Computed values

Formula, Symmetry, Functional, Result
tetragonal RaTiO3, P4mm, r2SCANh, conventional cell volume (Z = 1) 69.00 Å³; volume per atom 13.80 Å³
ZrRh, Pm-3m, r2SCAN, conventional cell volume 35.32 Å³; number of atoms in the cell 2
Ga2BiSb, I-42d, PBE, conventional cell volume 507.2 Å³; number of atoms in the cell 16
B8 MgTe, -, r2SCAN+rVV10, conventional cell volume (Z = 2) 104.0 Å³